Simulation summary

| crystal | symmetry | system | functional | result |
|---|---|---|---|---|
| K2NaBi | F-43m, cubic | at the lattice parameters of K2NaSb | mTASK | calculated E_g 3.06 eV |
| CsLi2As | Pmmn, orthorhombic | at the lattice parameters of CsLi2Sb | r2SCAN | calculated E_g 0.80 eV |
| PuO2(O2)·4H2O | C2/c | - | r2SCAN+rVV10 | energy above hull (E_hull) 16 meV atom⁻¹; cohesive energy (E_coh) 4.04 eV/atom; calculated density 4.01 g/cm3; formation energy E_f calculated with spin–orbit coupling (SOC) -1.403 eV/atom |
| LiHgVO4 | P-421m | - | r2SCAN+rVV10 | electron density-of-states effective mass 2.2 mₑ; conduction band effective density of states N_c at 300 K 8e+19 cm^-3; energy offset of the second conduction band from the first 0.09 eV; hole effective mass 4.1 mₑ; density-of-states mass m_d* for holes 9.2 mₑ; effective density of states in the valence band at 300 K 7e+20 cm^-3 |